r2SCAN run on trigonal PbHgSSe [P3m1, trigonal] finished: lowest Γ-point phonon frequency excluding acoustic modes (imaginary reported as negative) = 31.38 cm^-1, mean phonon thermal conductivity κ_ph at a temperature of 300 K = 0.879 W/(m K), lattice thermal conductivity perpendicular to the c axis at 300 K = 0.973 W/(m K), phonon thermal conductivity along the c-axis at 300 K = 0.691 W/(m K), directionally averaged lattice thermal conductivity at 300 K without isotope scattering = 0.881 W/(m K)
PBEsol run on NbAu3 [Pmmn] finished: lowest Γ-point phonon frequency excluding acoustic modes (imaginary reported as negative) = 61.30 cm^-1
HSE06 run on rhombohedral CaCd2ZnSe4 [R3m, rhombohedral], at 2 GPa finished: lowest Γ-point phonon frequency excluding acoustic modes (imaginary reported as negative) = 12.35 cm^-1
r2SCAN run on Ta2Nb2CN [P3m1], +2% biaxial strain in the (0001) plane finished: lowest Γ-point phonon frequency excluding acoustic modes (imaginary reported as negative) = 69.55 cm^-1
PBEsol run on tetragonal Ca3In2O6 [I4/mmm, tetragonal], at 6 GPa finished: lowest Γ-point phonon frequency excluding acoustic modes (imaginary reported as negative) = -164.6 cm^-1, average electronic part of the relative permittivity = 4.292, polarization-averaged long-wavelength refractive index = 2.072
r²SCAN+D3(BJ) run on rhombohedral Hf2ZrSe6 [R-3, rhombohedral] finished: lowest Γ-point phonon frequency excluding acoustic modes (imaginary reported as negative) = 57.15 cm^-1
PBEsol run on monoclinic CaMg3H4N4 [P2, monoclinic] finished: lowest Γ-point phonon frequency excluding acoustic modes (imaginary reported as negative) = 177.6 cm^-1
LDA run on tetragonal Sc2ZrIn [P4/mmm, tetragonal], +2% biaxial strain in the (001) plane, other dimensions held finished: lowest Γ-point phonon frequency excluding acoustic modes (imaginary reported as negative) = 104.1 cm^-1
HSE06 run on tetragonal KAgC2 [P4/mmm, tetragonal] finished: lowest Γ-point phonon frequency excluding acoustic modes (imaginary reported as negative) = 66.72 cm^-1
SevenNet-0+D3(BJ) (machine-learned potential) run on ThOHBr [R-3m] finished: lowest Γ-point phonon frequency excluding acoustic modes (imaginary reported as negative) = 49.12 cm^-1
PBEsol run on LaCoZn [P-6m2] finished: lowest Γ-point phonon frequency excluding acoustic modes (imaginary reported as negative) = 82.72 cm^-1
r2SCAN run on rhombohedral InYTe2 [R3m, rhombohedral] finished: lowest Γ-point phonon frequency excluding acoustic modes (imaginary reported as negative) = 45.05 cm^-1
HSE06+D3(BJ) run on LuBiO2I2 [P4mm] finished: lowest Γ-point phonon frequency excluding acoustic modes (imaginary reported as negative) = 53.35 cm^-1
GFN1-xTB (tight binding) run on orthorhombic Al4NP2As [Amm2, orthorhombic] finished: lowest Γ-point phonon frequency excluding acoustic modes (imaginary reported as negative) = 58.52 cm^-1
HSE06+D3(BJ) run on Ga2SeS [R3m], -0.5% uniaxial strain along [1-100] finished: lowest Γ-point phonon frequency excluding acoustic modes (imaginary reported as negative) = 24.47 cm^-1
HSE06+D3 run on WSSe [P-6m2], +3.6% shear strain between [1-100] and [0001] finished: lowest Γ-point phonon frequency excluding acoustic modes (imaginary reported as negative) = 18.05 cm^-1
PBEsol run on rhombohedral ordered Cd0.125Hg0.5Zn0.375Te [R3m, rhombohedral] finished: lowest Γ-point phonon frequency excluding acoustic modes (imaginary reported as negative) = 13.70 cm^-1, mean phonon thermal conductivity κ_ph at a temperature of 300 K = 1.557 W/(m K), lattice thermal conductivity perpendicular to the c axis at 300 K = 1.673 W/(m K), phonon thermal conductivity along the c-axis at 300 K = 1.325 W/(m K), directionally averaged lattice thermal conductivity at 300 K without isotope scattering = 1.570 W/(m K)
PBEsol run on Hf3Si2 [P4/mbm], -1% biaxial strain in the (001) plane finished: lowest Γ-point phonon frequency excluding acoustic modes (imaginary reported as negative) = 97.48 cm^-1
PBEsol run on orthorhombic V6Mo3ZnW2 [Immm, orthorhombic] finished: lowest Γ-point phonon frequency excluding acoustic modes (imaginary reported as negative) = 128.0 cm^-1
PBEsol run on anti-ReO3 Cu3N, +3% uniaxial strain along [111], other dimensions held finished: lowest Γ-point phonon frequency excluding acoustic modes (imaginary reported as negative) = 81.09 cm^-1
HSE06 run on trigonal Pd2In3 [P-3m1, trigonal], -2% uniaxial strain along [11-20] finished: lowest Γ-point phonon frequency excluding acoustic modes (imaginary reported as negative) = 88.80 cm^-1
r2SCAN run on cubic ZrFeIrIn [F-43m, cubic], on the lattice of TiFeIrIn finished: lowest Γ-point phonon frequency excluding acoustic modes (imaginary reported as negative) = 206.6 cm^-1
PBEsol run on BaRh6Si4 [P-6m2] finished: lowest Γ-point phonon frequency excluding acoustic modes (imaginary reported as negative) = 110.7 cm^-1, phonon-limited in-plane resistivity ρ_ab at 300 K = 31.13 μΩ cm, phonon contribution to the c-axis resistivity at 300 K = 26.62 μΩ cm, electron-phonon coupling constant λ = 0.226, electron mean free path (EMFP) at 300 K = 8.349 nm
EAM (force field) run on orthorhombic ordered W0.8Mo0.2 [Fmmm, orthorhombic] finished: lowest Γ-point phonon frequency excluding acoustic modes (imaginary reported as negative) = 76.62 cm^-1
PBEsol run on tetragonal ZrTaFe2 [P4/mmm, tetragonal] finished: lowest Γ-point phonon frequency excluding acoustic modes (imaginary reported as negative) = 97.47 cm^-1
B3LYP+SOC run on stannite Cu2CdSiTe4, +1.5% biaxial strain in the (001) plane, other dimensions held finished: lowest Γ-point phonon frequency excluding acoustic modes (imaginary reported as negative) = 48.83 cm^-1
SevenNet-0 (machine-learned potential) run on Zr2VN3 [Amm2] finished: lowest Γ-point phonon frequency excluding acoustic modes (imaginary reported as negative) = 34.08 cm^-1
PET-MAD-S 1.6 (machine-learned potential) run on monoclinic Hf2ZrTi3N6 [C2/m, monoclinic], -1.6% uniaxial strain along [100] finished: lowest Γ-point phonon frequency excluding acoustic modes (imaginary reported as negative) = 109.1 cm^-1
PBEsol run on rhombohedral Ba2IrCu [R3m, rhombohedral], at 2 GPa finished: lowest Γ-point phonon frequency excluding acoustic modes (imaginary reported as negative) = 61.55 cm^-1
r2SCAN run on BaAgSeF [P4/nmm], +2% uniaxial strain along [100] finished: lowest Γ-point phonon frequency excluding acoustic modes (imaginary reported as negative) = 46.21 cm^-1
PBEsol run on trigonal Y2Se2Te [P-3m1, trigonal], on the lattice of Y2S2Te finished: lowest Γ-point phonon frequency excluding acoustic modes (imaginary reported as negative) = 87.35 cm^-1
HSE06 run on HfCoIn5 [P4/mmm] finished: lowest Γ-point phonon frequency excluding acoustic modes (imaginary reported as negative) = 74.25 cm^-1